r2SCAN with HSE06 band edges gives the $\mathrm{F_{O}}$ defect in Ba$_{4}$Sn$_{3}$O$_{10}$ (I4/mmm) (at (0, 0, 0.21) on a 4e lattice site) a (+/0) CTL above the VBM of 3.11 eV and a donor ionization energy (+/0) of 0.01 eV.
HSE06 predicts that the $\mathrm{Si_{Al}}$ defect in ZnAl$_{2}$GeN$_{4}$ (I$\bar{4}$2m) has a (+/0) CTL above the VBM of 4.18 eV and a donor ionization energy (+/0) of 0.05 eV.
r²SCAN gives the $\mathrm{H_{O}}$ defect in amorphous O-Al (40 at.% Al, balance O) (avg. over sites) (remark: the same calculation in HSE06 failed its lab check; a learned potential made the glass) a (+/0) CTL above the VBM of 4.35 eV, an acceptor ionization energy (0/-) of 3.61 eV and a (+/-) CTL above the VBM of 3.98 eV.
DD-RSH-CAM predicts that S vacancy in PtP2S6 (C2) (site 4c at 0.24 0.84 0.24) (remark: further charges may be stable) has a (+/0) CTL above the VBM of 0.34 eV, a donor ionization energy (+/0) of 1.75 eV, an acceptor ionization energy (0/-) of 1.14 eV and a (0/-) CTL below the CBM of 0.94 eV.
r2SCAN+rVV10 with HSE06 band edges predicts that the $\mathrm{V_{Te}}$ defect in zinc telluride (P6$_{3}$mc) (on the 2b lattice site, (x, y, z) = (1/3, 2/3, 0.84)) (remark: further charges may be stable) has a (2+/0) CTL above the VBM of 0.81 eV, a (2+/0) CTL below the CBM of 1.52 eV, a (0/2-) CTL above the VBM of 1.47 eV and a (0/2-) CTL below the CBM of 0.85 eV.
r2SCAN with HSE06 band edges gives the $\mathrm{In_{N}}$ defect in wurtzite indium nitride (P6$_{3}$mc) (remark: further charges may be stable) a (+/0) CTL above the VBM of 0.67 eV and a donor ionization energy (+/0) of 0.00 eV.
HSE06 predicts that the $\mathrm{O_{N}}$ defect in β-lithium boron nitride (at (0.49, 0.2, 0.13) on a 4e lattice site) has a (+/0) CTL above the VBM of 3.40 eV, a donor ionization energy (+/0) of 1.30 eV, an acceptor ionization energy (0/-) of 3.55 eV and a (0/-) CTL below the CBM of 1.15 eV.
HSE06 gives vanadium substituting for Sc in scandium iodide (R$\bar{3}$) an acceptor ionization energy (0/-) of 1.37 eV and a (0/-) CTL below the CBM of 1.68 eV.
r2SCAN with HSE06 band edges predicts that the $\mathrm{F_{S}}$ defect in stannite CuZn$_{2}$InS$_{4}$ (I$\bar{4}$2m) (remark: further charges may be stable) has a (+/-) CTL above the VBM of 1.46 eV and a (+/-) CTL below the CBM of 0.58 eV.
r2SCAN with HSE06 band edges predicts that the $\mathrm{Ge_{Mg}}$ defect in Mg$_{6}$GeO$_{8}$ (Fm$\bar{3}$m) (remark: further charges may be stable) has a (2+/0) CTL above the VBM of 4.06 eV and a (2+/0) CTL below the CBM of 2.12 eV.
r²SCAN predicts that the $\mathrm{La_{Ca}}$-$\mathrm{H_{i}}$ associate in calcium fluoride (Fm$\bar{3}$m) (remark: the host may rearrange around La_Ca–H_i(-1); the host may rearrange around La_Ca–H_i(-2)) has a (-/2-) CTL above the VBM of 8.25 eV.
HSE06 gives the $\mathrm{Dy_{Sr}}$ defect in Sr$_{2}$DyNbO$_{6}$ (P2$_{1}$/c) (remark: further charges may be stable; 4f levels left out) a (+/0) CTL above the VBM of 4.44 eV and a donor ionization energy (+/0) of 0.43 eV.
HSE06 gives holes trapped by the film itself in amorphous Si$_{3}$N$_{4}$ (avg. over sites) (remark: this method failed its lab check in oxides; a learned potential made the glass) a (2+/+) CTL above the VBM of 0.23 eV, a (2+/+) CTL below the CBM of 4.04 eV, a (+/0) CTL above the VBM of 0.37 eV, a donor ionization energy (+/0) of 3.84 eV, a (2+/0) CTL above the VBM of 0.31 eV and a (2+/0) CTL below the CBM of 3.96 eV.
r²SCAN predicts that the $\mathrm{Re_{Ta}}$ defect in amorphous O-Ta (28.6 at.% Ta, balance O) (avg. over sites) (remark: the same calculation in HSE06 failed its lab check; a learned potential made the glass) has a (2+/+) CTL above the VBM of 1.85 eV, a (+/0) CTL above the VBM of 2.29 eV, an acceptor ionization energy (0/-) of 2.95 eV, a (-/2-) CTL above the VBM of 3.54 eV and a (2+/0) CTL above the VBM of 2.07 eV.
r2SCAN with HSE06 band edges predicts that the $\mathrm{Pt_{Ba}}$ defect in BaSm$_{2}$PtO$_{5}$ (P4/mbm) (remark: 4f levels left out) has a (2+/+) CTL above the VBM of 0.42 eV, a (2+/+) CTL below the CBM of 3.48 eV, a (+/0) CTL above the VBM of 0.79 eV, a donor ionization energy (+/0) of 3.10 eV, an acceptor ionization energy (0/-) of 1.11 eV and a (0/-) CTL below the CBM of 2.78 eV.
HSE06 gives the $\mathrm{Ga_{As}}$-$\mathrm{V_{As}}$ associate in zinc-blende gallium arsenide (F$\bar{4}$3m) (remark: Ga_As–v_As can rearrange into a lower defect) a (2+/+) CTL above the VBM of 0.01 eV, a (2+/+) CTL below the CBM of 1.34 eV, a (+/0) CTL above the VBM of 0.46 eV, a donor ionization energy (+/0) of 0.89 eV, an acceptor ionization energy (0/-) of 0.54 eV and a (0/-) CTL below the CBM of 0.81 eV.